Calculated properties

r2SCAN predicts that Ag₃F₄ (P6₃/m, no. 176) has a heat capacity at 50 K and constant volume of 70.0 J/(mol K), a heat capacity at 100 K and constant volume of 119.0 J/(mol K), a heat capacity at 200 K and constant volume of 154.7 J/(mol K), a heat capacity at 298 K and constant volume of 164.5 J/(mol K), a heat capacity at 600 K and constant volume of 172.2 J/(mol K) and a heat capacity at 1000 K and constant volume of 173.6 J/(mol K). r2SCAN predicts that MgZnO2 (R-3m) has a heat capacity at 50 K and constant volume of 7.2 J/(mol K), a heat capacity at 100 K and constant volume of 28.0 J/(mol K), a heat capacity at 200 K and constant volume of 62.8 J/(mol K), a heat capacity at 298 K and constant volume of 79.2 J/(mol K), a heat capacity at 600 K and constant volume of 94.0 J/(mol K) and a heat capacity at 1000 K and constant volume of 97.6 J/(mol K). r2SCAN+rVV10 gives BaGeAs₂ (I4̄2d, no. 122) a heat capacity at 50 K and constant volume of 43.6 J/(mol K), a heat capacity at 100 K and constant volume of 72.0 J/(mol K), a heat capacity at 200 K and constant volume of 90.4 J/(mol K), a heat capacity at 298 K and constant volume of 95.2 J/(mol K), a heat capacity at 600 K and constant volume of 98.8 J/(mol K) and a heat capacity at 1000 K and constant volume of 99.2 J/(mol K). r2SCAN+rVV10 predicts that Cd₂Zn₂Te₃Se (C2, no. 5) has a heat capacity at 50 K and constant volume of 90.4 J/(mol K), a heat capacity at 100 K and constant volume of 152.0 J/(mol K), a heat capacity at 200 K and constant volume of 185.6 J/(mol K), a heat capacity at 298 K and constant volume of 192.8 J/(mol K), a heat capacity at 600 K and constant volume of 197.6 J/(mol K) and a heat capacity at 1000 K and constant volume of 199.2 J/(mol K). r2SCAN+U predicts that Ca₂FeNbO₆ (P2₁/c, no. 14) has a heat capacity at 50 K and constant volume of 22 J/(mol K), a heat capacity at 100 K and constant volume of 78 J/(mol K), a heat capacity at 200 K and constant volume of 159 J/(mol K), a heat capacity at 298 K and constant volume of 197 J/(mol K), a heat capacity at 600 K and constant volume of 234 J/(mol K) and a heat capacity at 1000 K and constant volume of 243 J/(mol K). r2SCAN+rVV10 gives Sr2Ag2SbP (P-6m2) a heat capacity at 50 K and constant volume of 70.8 J/(mol K), a heat capacity at 100 K and constant volume of 116.4 J/(mol K), a heat capacity at 200 K and constant volume of 139.2 J/(mol K), a heat capacity at 298 K and constant volume of 144.6 J/(mol K), a heat capacity at 600 K and constant volume of 148.2 J/(mol K) and a heat capacity at 1000 K and constant volume of 149.4 J/(mol K). r2SCAN+rVV10 gives Cs3BP2 (C2/c) a heat capacity at 50 K and constant volume of 80.4 J/(mol K), a heat capacity at 100 K and constant volume of 106.8 J/(mol K), a heat capacity at 200 K and constant volume of 126.0 J/(mol K), a heat capacity at 298 K and constant volume of 133.8 J/(mol K), a heat capacity at 600 K and constant volume of 143.4 J/(mol K) and a heat capacity at 1000 K and constant volume of 147.0 J/(mol K). r2SCAN+rVV10 gives Ba₂YS₃ (C2/m, no. 12) a heat capacity at 50 K and constant volume of 47.4 J/(mol K), a heat capacity at 100 K and constant volume of 97.8 J/(mol K), a heat capacity at 200 K and constant volume of 132.6 J/(mol K), a heat capacity at 298 K and constant volume of 141.6 J/(mol K), a heat capacity at 600 K and constant volume of 147.6 J/(mol K) and a heat capacity at 1000 K and constant volume of 148.8 J/(mol K). r2SCAN gives BaCF (C2/m) a heat capacity at 50 K and constant volume of 19.8 J/(mol K), a heat capacity at 100 K and constant volume of 43.5 J/(mol K), a heat capacity at 200 K and constant volume of 61.5 J/(mol K), a heat capacity at 298 K and constant volume of 66.3 J/(mol K), a heat capacity at 600 K and constant volume of 70.5 J/(mol K) and a heat capacity at 1000 K and constant volume of 72.6 J/(mol K). r2SCAN gives Ni₃PdSi₄ (P2₁/m, no. 11) a heat capacity at 50 K and constant volume of 26.4 J/(mol K), a heat capacity at 100 K and constant volume of 85.6 J/(mol K), a heat capacity at 200 K and constant volume of 152.0 J/(mol K), a heat capacity at 298 K and constant volume of 175.2 J/(mol K), a heat capacity at 600 K and constant volume of 192.8 J/(mol K) and a heat capacity at 1000 K and constant volume of 196.8 J/(mol K). r2SCAN+rVV10 predicts that Hg₂Ge₂As₃P (C2, no. 5) has a heat capacity at 50 K and constant volume of 72.8 J/(mol K), a heat capacity at 100 K and constant volume of 127.2 J/(mol K), a heat capacity at 200 K and constant volume of 172.8 J/(mol K), a heat capacity at 298 K and constant volume of 186.4 J/(mol K), a heat capacity at 600 K and constant volume of 196.0 J/(mol K) and a heat capacity at 1000 K and constant volume of 198.4 J/(mol K). r2SCAN gives NaBaAlS₃ (Pnma, no. 62) a heat capacity at 50 K and constant volume of 43.2 J/(mol K), a heat capacity at 100 K and constant volume of 85.8 J/(mol K), a heat capacity at 200 K and constant volume of 122.4 J/(mol K), a heat capacity at 298 K and constant volume of 135.0 J/(mol K), a heat capacity at 600 K and constant volume of 145.8 J/(mol K) and a heat capacity at 1000 K and constant volume of 148.2 J/(mol K).